carbon diselenide (space group P42/mnm, No. 136) / r2SCAN+D3(BJ) / volume of the unit cell 184.1 Å³ / number of formula units Z 2
NaCl-type barium sulphide / revTPSS / volume of the conventional unit cell 263.9 Å³ / number of atoms in the cell 8 / volume per atom 32.99 Å³
Li2CaGeSe2S2 (space group Fmm2, No. 42) / PET-OMAD-S (machine-learned potential) / unit cell volume 656.4 Å³ / number of atoms in the cell 32
KGaSnSe4 (space group I222, No. 23) / RPBE / cell volume V 537.7 Å³ / number of atoms in the cell 14 / volume per atom 38.41 Å³